Compound & Symmetry & Functional & Remark & Result \\
\hline
Mg3WNi12 & P4/mmm & DFT-r2SCAN & - & volume of the conventional unit cell (16 atoms) 187.0 Å³; volume per atom 11.69 Å³ \\
PuOCl & P4/nmm & DFT-PBEsol & - & volume of the conventional unit cell (6 atoms) 103.0 Å³ \\
Hg2CdMnO6 & P-1, No. 2 & r2SCAN+U & - & volume of the conventional unit cell (20 atoms) 303.8 Å³; volume per atom 15.19 Å³ \\
barium copper tin selenide & Ama2, No. 40 & r2SCAN+rVV10 & - & volume of the conventional unit cell (Z = 4) 835.5 Å³ \\
Ti2RuBe & P4/mmm, No. 123 & DFT-r2SCAN & - & volume of the conventional unit cell (Z = 1) 54.44 Å³ \\
stannite Cu2CdSnTe4 & - & DFT-PBEsol & - & volume of the conventional unit cell 472.1 Å³; number of atoms in the cell 16; volume per atom 29.51 Å³ \\
VPd3Au2 & C2/m, No. 12 & DFT-r2SCAN & - & volume of the conventional unit cell 376.6 Å³; number of formula units Z 4; volume per atom 15.69 Å³ \\
Ag2AlBSe4 & I-4, No. 82 & DFT-PBEsol & - & volume of the conventional unit cell (Z = 2) 341.1 Å³ \\
WRe & Pm-3m & DFT (LDA) & - & volume of the conventional unit cell (Z = 1) 29.71 Å³; volume per atom 14.85 Å³ \\
Al4PAs2Sb & P-4m2, No. 115 & GFN1-xTB (tight binding) & - & volume of the conventional unit cell 179.1 Å³; number of atoms in the cell 8 \\
Sc3Cu & Immm & DFT-r2SCAN & - & volume of the conventional unit cell 166.5 Å³; number of atoms in the cell 8; volume per atom 20.81 Å³ \\
CdMnO3 & I4/mcm, No. 140 & optPBE-vdW & not the ground state & volume of the conventional unit cell 212.9 Å³; number of formula units Z 4 \\